DFT results

Compound  Symmetry  System  Method  Electronic heat capacity coefficient γ [mJ/(mol K²)]  experiment
Pd₂Si₃  P6₃/mmc, hexagonal  -  PBEsol+DMFT  3.170  -
HfTi₃CrN₄  Cm, monoclinic  -  PBEsol+DMFT  16.605  -
Ca₂Co₄Si₂GeSb  Amm2, orthorhombic  -  PBEsol+DMFT  18.32  -
Hf3Ru2Fe  P4/mmm  at 12 GPa  PBEsol+DMFT  6.546  -
IrRh(110) slab  Pmmn, orthorhombic  4.4 Å thick  PBEsol+DMFT  8.936  -
PdCuAsS  P4/nmm, tetragonal  -  PBEsol+DMFT  3.552  -
CoNi₂Pt₂  C2, monoclinic  -  PBEsol+DMFT  75.85  -
Zr₄NiP(101) slab  P4/mcc, tetragonal  4.1 Å thick  PBEsol+DMFT  16.446  -
Fe3C  P6322  -2.25% biaxial strain in the (0001) plane  PBEsol+DMFT  37.840  unstrained Fe3C (Pnma): Sommerfeld coefficient = 6.24 mJ/(mol K²)
Zr₂TiAu  P4/mmm, tetragonal  -  PBEsol+DMFT  9.792  -
LaFeCN  P4/nmm  at 5 GPa  PBEsol+DMFT  4.504  -
TiIn₃  I4/mmm, tetragonal  -  PBEsol+DMFT  5.760  -
TaMoSi₂As₂  P4mm, tetragonal  -  PBEsol+DMFT  5.718  -
AuPdSn4  I-4m2  -  PBEsol+DMFT  6.114  -
Pd₃In  Pm3̄m, cubic  ε = +1.6% along [111], all other strain components zero  PBEsol+DMFT  4.712  -
SrCaIrRh3  R3m  -  PBEsol+DMFT  18.348  -